Computed values

When CoIn5Tm (#123) is calculated with r²SCAN, the electrons per atom (filled shells, In 5p) is 2.0 and the band centre from the Fermi level (filled shells, In 5p) is -3.52 eV.
When Ba4Fe3S6F4 (Pnma) is calculated with r²SCAN, the electrons per atom (filled shells, F 2p) is 5.8 and the band centre from the valence band top (filled shells, F 2p) is -4.22 eV.
We ran r²SCAN on Cr23C6-type B6Co23 and found that its electrons per atom (filled shells, Co 3d) is 7.8, its band centre from the Fermi level (filled shells, Co 3d) is -2.72 eV, its electrons per atom (filled shells, B 2p) is 2.9 and its band centre from the Fermi level (filled shells, B 2p) is -4.79 eV.
When O3PbS (#62) is calculated with r²SCAN, the electrons per atom (filled shells, Pb 6s) is 1.9, the band centre from the valence band top (filled shells, Pb 6s) is -5.67 eV, the electrons per atom (filled shells, Pb 6p) is 0.9, the band centre from the valence band top (filled shells, Pb 6p) is -3.82 eV, the electrons per atom (filled shells, S 3p) is 2.1 and the band centre from the valence band top (filled shells, S 3p) is -5.44 eV.
When Nb5Si2Sb (I4/mcm) is calculated with r²SCAN, the electrons per atom (filled shells, Nb 4d) is 4.4, the band centre from the Fermi level (filled shells, Nb 4d) is -2.68 eV, the electrons per atom (filled shells, Si 3p) is 2.8, the band centre from the Fermi level (filled shells, Si 3p) is -4.10 eV, the electrons per atom (filled shells, Sb 5s) is 1.3 and the band centre from the Fermi level (filled shells, Sb 5s) is -11.10 eV.
We ran r2SCAN+U on rutile-type F2V and found that its electrons per atom (filled shells, V 3d) is 3.4, its band centre from the valence band top (filled shells, V 3d) is -1.04 eV, its electrons per atom (filled shells, F 2p) is 5.7 and its band centre from the valence band top (filled shells, F 2p) is -6.83 eV.
When Pd8Zr (#139) is calculated with r²SCAN, the electrons per atom (filled shells, Zr 4d) is 2.7, the band centre from the Fermi level (filled shells, Zr 4d) is -3.07 eV, the electrons per atom (filled shells, Pd 4d) is 9.3 and the band centre from the Fermi level (filled shells, Pd 4d) is -2.62 eV.
When Cu4Sb (#87) is calculated with r²SCAN, the electrons per atom (filled shells, Cu 3d) is 9.8, the band centre from the Fermi level (filled shells, Cu 3d) is -3.38 eV, the electrons per atom (filled shells, Sb 5s) is 1.7, the band centre from the Fermi level (filled shells, Sb 5s) is -10.23 eV, the electrons per atom (filled shells, Sb 5p) is 4.0 and the band centre from the Fermi level (filled shells, Sb 5p) is -4.72 eV.
We ran r²SCAN on CaGaGe (#44) and found that its electrons per atom (filled shells, Ga 4s) is 1.2, its band centre from the Fermi level (filled shells, Ga 4s) is -7.55 eV, its electrons per atom (filled shells, Ga 4p) is 2.5, its band centre from the Fermi level (filled shells, Ga 4p) is -3.85 eV, its electrons per atom (filled shells, Ge 4s) is 1.3 and its band centre from the Fermi level (filled shells, Ge 4s) is -9.45 eV.
When O7Sn2Tb2 (#227) is calculated with r²SCAN, the electrons per atom (filled shells, O 2p) is 5.0 and the band centre from the valence band top (filled shells, O 2p) is -2.05 eV.
We ran r2SCAN+U on O6Ra2TiU (#139) and found that its electrons per atom (filled shells, O 2p) is 5.0 and its band centre from the valence band top (filled shells, O 2p) is -4.02 eV.
We ran r²SCAN on GdMgPt (#189) and found that its electrons per atom (filled shells, Gd 5d) is 2.3, its band centre from the Fermi level (filled shells, Gd 5d) is -2.52 eV, its electrons per atom (filled shells, Gd 4f) is 7.0, its band centre from the Fermi level (filled shells, Gd 4f) is -5.53 eV, its electrons per atom (filled shells, Pt 5d) is 9.2 and its band centre from the Fermi level (filled shells, Pt 5d) is -3.53 eV.
When Ge3La2Pd4Pt (#115) is calculated with r²SCAN, the electrons per atom (filled shells, La 5d) is 2.0, the band centre from the Fermi level (filled shells, La 5d) is -2.65 eV, the electrons per atom (filled shells, La 4f) is 0.2, the band centre from the Fermi level (filled shells, La 4f) is -2.02 eV, the electrons per atom (filled shells, Pd 4d) is 9.2 and the band centre from the Fermi level (filled shells, Pd 4d) is -3.53 eV.
When Ga2IrLa2 (#12) is calculated with r²SCAN, the electrons per atom (filled shells, La 5d) is 2.1, the band centre from the Fermi level (filled shells, La 5d) is -2.08 eV, the electrons per atom (filled shells, La 4f) is 0.2, the band centre from the Fermi level (filled shells, La 4f) is -1.49 eV, the electrons per atom (filled shells, Ir 5d) is 8.0 and the band centre from the Fermi level (filled shells, Ir 5d) is -2.61 eV.
We ran r²SCAN on AsO4Zr (#8) and found that its electrons per atom (filled shells, Zr 4d) is 1.7, its band centre from the valence band top (filled shells, Zr 4d) is -3.22 eV, its electrons per atom (filled shells, As 4s) is 0.9, its band centre from the valence band top (filled shells, As 4s) is -7.24 eV, its electrons per atom (filled shells, As 4p) is 1.4 and its band centre from the valence band top (filled shells, As 4p) is -4.06 eV.
We ran r2SCAN+rVV10 on C6H16CoN10O8 (P-1) and found that its electrons per atom (filled shells, Co 3d) is 7.2, its band centre from the valence band top (filled shells, Co 3d) is -1.74 eV, its electrons per atom (filled shells, C 2p) is 2.0, its band centre from the valence band top (filled shells, C 2p) is -7.06 eV, its electrons per atom (filled shells, O 2p) is 4.9 and its band centre from the valence band top (filled shells, O 2p) is -5.26 eV.
We ran r²SCAN on AmCsO8W2 (#15) and found that its electrons per atom (filled shells, Cs 5p) is 5.9, its band centre from the valence band top (filled shells, Cs 5p) is -7.16 eV, its electrons per atom (filled shells, Am 6d) is 1.1, its band centre from the valence band top (filled shells, Am 6d) is -4.52 eV, its electrons per atom (filled shells, Am 5f) is 6.2 and its band centre from the valence band top (filled shells, Am 5f) is -0.52 eV.
When La3Ni2Rh2Si4 (#71) is calculated with r²SCAN, the electrons per atom (filled shells, La 5d) is 2.1, the band centre from the Fermi level (filled shells, La 5d) is -2.71 eV, the electrons per atom (filled shells, La 4f) is 0.2, the band centre from the Fermi level (filled shells, La 4f) is -1.85 eV, the electrons per atom (filled shells, Ni 3d) is 8.9 and the band centre from the Fermi level (filled shells, Ni 3d) is -2.19 eV.
When AlBaSn3 (#63) is calculated with r²SCAN, the electrons per atom (filled shells, Ba 5p) is 6.0, the band centre from the Fermi level (filled shells, Ba 5p) is -14.39 eV, the electrons per atom (filled shells, Al 3p) is 2.3, the band centre from the Fermi level (filled shells, Al 3p) is -3.75 eV, the electrons per atom (filled shells, Sn 5s) is 1.5 and the band centre from the Fermi level (filled shells, Sn 5s) is -7.23 eV.
When GaIn2Sn3 (#12) is calculated with r²SCAN, the electrons per atom (filled shells, Ga 4p) is 2.1, the band centre from the Fermi level (filled shells, Ga 4p) is -3.68 eV, the electrons per atom (filled shells, Sn 5s) is 1.4, the band centre from the Fermi level (filled shells, Sn 5s) is -6.93 eV, the electrons per atom (filled shells, Sn 5p) is 2.4 and the band centre from the Fermi level (filled shells, Sn 5p) is -2.87 eV.
We ran r2SCAN+U on CdO9P2V2 (#62) and found that its electrons per atom (filled shells, Cd 4d) is 10, its band centre from the valence band top (filled shells, Cd 4d) is -8.36 eV, its electrons per atom (filled shells, V 3d) is 3.1, its band centre from the valence band top (filled shells, V 3d) is -2.32 eV, its electrons per atom (filled shells, P 3p) is 1.0 and its band centre from the valence band top (filled shells, P 3p) is -7.12 eV.
We ran r²SCAN on Cu9Y3Zn2 (#71) and found that its electrons per atom (filled shells, Y 4d) is 2.4, its band centre from the Fermi level (filled shells, Y 4d) is -2.50 eV, its electrons per atom (filled shells, Cu 3d) is 9.7, its band centre from the Fermi level (filled shells, Cu 3d) is -3.18 eV, its electrons per atom (filled shells, Zn 3d) is 10 and its band centre from the Fermi level (filled shells, Zn 3d) is -7.52 eV.
When C3Sc2V (#55) is calculated with r²SCAN, the electrons per atom (filled shells, Sc 3d) is 1.8, the band centre from the Fermi level (filled shells, Sc 3d) is -2.99 eV, the electrons per atom (filled shells, V 3d) is 3.8, the band centre from the Fermi level (filled shells, V 3d) is -2.81 eV, the electrons per atom (filled shells, C 2p) is 3.3 and the band centre from the Fermi level (filled shells, C 2p) is -3.78 eV.
When Ba3Au4Sn2 (C2/m) is calculated with r²SCAN, the electrons per atom (filled shells, Sn 5p) is 3.6 and the band centre from the Fermi level (filled shells, Sn 5p) is -1.81 eV.